Computed values

Task: estimate the r²SCAN+rVV10 result for Hf(HPO3)2 (space group P-3m1).
Answer: heat of formation -2.4 eV/atom

Task: estimate the r²SCAN+rVV10 result for Al(111) on B-ended ScB2(0001) (aluminium diboride structure).
Answer: W_sep 3.74 J m⁻², adhesion energy Wad (capped at twice the metal's surface energy) 2.06 J m⁻², contact angle (CA) 0 deg and metal–substrate distance 1.91 Å

Task: estimate the r²SCAN+rVV10 result for a BiTeI/BiTeCl heterobilayer.
Answer: interface binding energy 9.18 meV Å⁻² and d_int 3.482 Å

Q: What does DFT (r2SCAN) give for LiTi2O4 (space group Imm2)?
A: The lowest plasma energy ħω_p over all polarisations is 0.69 eV, the intermediate-to-maximum principal plasma frequency ratio is 0.46, the flat-surface absorptance averaged over the solar spectrum is 67 %, the luminous transmittance in daylight (10 nm film) is 89 %, the Q_LSP (−ε′/ε″) at 633 nm is 0.00 and the power reflection coefficient at 633 nm is 32 %.

Task: estimate the r²SCAN+rVV10 result for elpasolite cesium sodium lanthanum bromide (space group Fm-3m).
Answer: VB1–VB2 splitting 0.00 eV

Task: estimate the DFT (r2SCAN) result for Ba4Nb2TeO12 (space group R3m).
Answer: electronic contribution to the dielectric constant 4.33, ionic permittivity 24.7, refractive index n 2.08, birefringence Δn 0.118, normal-incidence reflectivity from ε∞ 0.123 and electronic contribution to the polarizability 34.6 Å³ per formula unit

Q: What does DFT (r2SCAN) give for Y3Ni3Al (space group Cmcm)?
A: The interband ε2 at 0.5 eV is 94, the interband ε2 at 0.75 eV is 59, the interband ε2 at 1 eV is 38, the interband ε2 at 1.25 eV is 26, the interband ε2 at 1.5 eV is 21 and the interband ε2 at 2 eV is 16.

Task: estimate the DFT (r2SCAN) result for La2HfRh4Sn3 (space group P-4m2).
Answer: mass per unit volume 9.328 g/cc, mean distance to the closest neighbouring atom 2.790 Å, a-axis length 4.418 Å, cell parameter along the c axis 11.16 Å and average distance from the Sn site to the atoms in its nearest-neighbour shell 2.644 Å